{"compound": "Ga1 S2 Sc1", "space_group": "P6₃/mmc", "method": "r²SCAN", "effective mass of electrons in the (001) plane [m_e]": 0.64, "electron m* (∥ c) [m_e]": 11}
{"compound": "Co1 O8 V3", "space_group": "Iba2", "method": "r2SCAN+U", "conduction-band effective mass along b [m_e]": 4.8, "effective mass of electrons along the crystallographic a axis [m_e]": 5.9, "electron m* (∥ c) [m_e]": 7.7}